Computed values

| compound | space group | method | result |
|---|---|---|---|
| Ag2Pd2SbAs | P4mm | DFT-r2SCAN | volume of the conventional unit cell (6 atoms) 108.8 Å³; volume per atom 18.14 Å³ |
| TiZrBa₂O₆ | Fm-3m, #225 | DFT-PBE | volume of the conventional unit cell 567.9 Å³; number of formula units Z 4; volume per atom 14.20 Å³ |
| SnAlCaN₃ | R3m, #160 | DFT-HSE06 | volume of the conventional unit cell (hexagonal axes, 18 atoms) 220.0 Å³ |
| NiSBr | Pmmn, #59 | optB88-vdW | volume of the conventional unit cell (6 atoms) 121.8 Å³ |